Ba3Cu2S2F4 [I4/mmm] | DFT (r2SCAN) | cell volume V (22 atoms) 422.2 Å³ | volume per atom 19.19 Å³
MgBeGe2P4 [I-4] | PET-OMAD-S (machine-learned potential) | cell volume V (16 atoms) 312.5 Å³
L12 Fe<sub>3</sub>Ni | MACE-MPA-0 (machine-learned potential) | unit cell volume 46.33 Å³ | number of atoms in the cell 4
Ba<sub>2</sub>ScZn<sub>3</sub>Sn<sub>4</sub> [P-4m2, #115] | DFT (r2SCAN) | volume of the unit cell 268.9 Å³ | number of atoms in the cell 10 | volume per atom 26.89 Å³